Formula	Space group	Case	Method	Remark	Result
monoclinic Bi₂Se₃O₁₀(100)/kesterite-type Cu₂ZnSnS₄(001)	-	-	r2SCAN+rVV10	-	work of separation 0.461 J/m^2; smallest cross-interface atomic separation 2.39 Å; interfacial dipole 0.348 eV
Al2 O7 Sb2 Sr1	R32	-	DFT-r2SCAN	-	2p orbital population per O atom (occupied states) 5.2; centroid of the occupied O 2p PDOS (E_VBM = 0) -2.58 eV
Eu1 K1 O8 S2	P3̄m1	-	DFT-r2SCAN	-	S–O nearest-neighbor distance 1.44 Å; Eu–O nearest-neighbor distance 2.29 Å; K–O nearest-neighbor distance 2.98 Å
KPuTiO6	P-31c	-	r2SCAN+U	-	fully spin-polarised energy range at the top of the valence band 0.11 eV; fully spin-polarised energy range at the bottom of the conduction band 0.22 eV
Hf1 N4 Si1 Zr1	Imma	-	DFT-r2SCAN	-	modulus of rigidity 152 GPa; elastic modulus (E) 378 GPa
rhombohedral perovskite CsGeI₃	-	(213̄1)-oriented surface	DFT-r2SCAN	-	surface energy γ 0.10 J/m^2
Ag2 Mn1 S6 Ti2	P3̄1m	-	r2SCAN + SOC	-	magnetocrystalline anisotropy constant -0.081 MJ/m³; MAE -0.11 meV per magnetic atom
Mg6SnO8	Fm-3m	-	r2SCAN-L	-	V/N 10.3 Å3/atom
Ga10 La2 Mn1	I4/mmm	-	DFT-r2SCAN	-	4s orbital population per Ga atom (occupied states) 1.0; centroid of the occupied Ga 4s PDOS (E_F = 0) -6.81 eV; 4p orbital population per Ga atom (occupied states) 2.1; centroid of the occupied Ga 4p PDOS (E_F = 0) -3.67 eV
Cl4 Fe1 Rb2	I4/mmm	-	r2SCAN+U+rVV10	-	hull distance 0.0 meV/atom; ρ 3.10 g/cc
zinc-blende GaP	F-43m	Si on Ga's site next to Si on Ga's site	DFT-HSE06	-	net spin moment at charge +2 0 μB; net spin moment at charge +1 1 μB; net spin moment at charge 0 0 μB
BaAu2Te2S6	P-1	-	r2SCAN+rVV10	-	elastic modulus c44 4.5 GPa; elastic modulus c55 6.7 GPa; elastic modulus c66 12.1 GPa; elastic modulus c14 -5.0 GPa; elastic modulus c15 2.5 GPa; elastic modulus c16 0.6 GPa
Ir1 Ni1 Sc1 Y1	F4̄3m	-	DFT-r2SCAN	-	Fermi-level DOS including spin-orbit effects 0.54 per eV per atom; binding energy per atom relative to free atoms (SOC included) 5.43 eV per atom
Li1 Pt1 Ta1 Zn1	F4̄3m	-	DFT-PBEsol	-	lowest optical-branch frequency at the BZ center (negative for an imaginary mode) 162.9 1/cm; directionally averaged lattice thermal conductivity κ_L at room temperature 17.33 W/(m K); isotropic average of the lattice thermal conductivity tensor at room temperature in the absence of isotopic disorder 17.98 W/(m K)
Al2 Ge1 Se1	I4̄2d	-	DFT (LDA)	-	hole conductivity effective mass (directional harmonic mean) 0.517 m_e; G_VRH 34.17 GPa; Hill-averaged Young's modulus 86.81 GPa; c11 91.81 GPa; c12 50.01 GPa
HfRhNiSn	F-43m	-	RPA@r2SCAN	doubtful: it includes the strain energy of another functional's geometry	enthalpy of formation -0.64 eV per atom